First-principles data

Ga$_{5}$InSe$_{6}$ [Cm] was studied in PBE+D3(BJ), where its unit-cell volume (Z = 2) equals 605.6 Å³.
Within r2SCAN+rVV10, LaAsS [Pnma] is found to have a unit-cell volume of 284.5 Å³, a number of atoms in the cell of 12 and a volume per atom of 23.71 Å³.
Within DFT (r2SCAN), C$_{2}$N$_{2}$Nb$_{3}$Zr [Pmmm] is found to have a unit-cell volume of 90.61 Å³, a number of formula units Z of 1 and a volume per atom of 11.33 Å³.
Within DFT (PBE), AsCuNi$_{2}$ [P$\bar{3}$c1] is found to have a unit-cell volume (24 atoms) of 300.2 Å³.
Within PET-OMat-S (machine-learned potential), BaNiOSe [Cmcm] is found to have a unit-cell volume of 342.6 Å³, a number of formula units Z of 4 and a volume per atom of 21.42 Å³.
Co$_{2}$IrNi [P$\bar{6}$m2] was studied in PET-OMat-S (machine-learned potential), where its unit-cell volume (Z = 1) equals 48.35 Å³.
GaGePS [P3m1] was studied in r2SCAN+D3(BJ), where its unit-cell volume equals 87.34 Å³ and its number of formula units Z equals 1.
Within SCAN, Heusler Pd$_{2}$SnZr is found to have a unit-cell volume of 283.8 Å³ and a number of atoms in the cell of 16.